Calculations on BiGeTe2 (R-3m, rhombohedral) with r2SCAN+rVV10 yield a unit-cell volume (hexagonal axes, Z = 3) of 349.8 Å³ and a volume per atom of 29.15 Å³. With HSE06, we obtain for Nb3Ni2 (P63/mmc, hexagonal) a unit-cell volume (10 atoms) of 162.3 Å³. Calculations on UPd2Al3 (P6/mmm) with HSE06 (remark: not the ground state) yield a unit-cell volume of 106.8 Å³, a number of atoms in the cell of 6 and a volume per atom of 17.81 Å³. Calculations on C15 NbCr2 (Fd-3m, cubic) with r2SCAN yield a unit-cell volume of 328.1 Å³ and a number of formula units Z of 8. Calculations on GdMoC2 (P63/mmc, hexagonal) with LDA yield a unit-cell volume of 100.7 Å³ and a number of formula units Z of 2. With PBEsol, we obtain for Pt3Ge (I4/mcm, tetragonal) a unit-cell volume (16 atoms) of 240.5 Å³. With r2SCAN, we obtain for SrAgSF (P4/nmm, tetragonal) a unit-cell volume of 150.7 Å³ and a number of atoms in the cell of 8. Calculations on La2MnO4 (I4/mmm, tetragonal) with PBEsol (remark: not the ground state) yield a unit-cell volume (Z = 2) of 199.0 Å³ and a volume per atom of 14.21 Å³.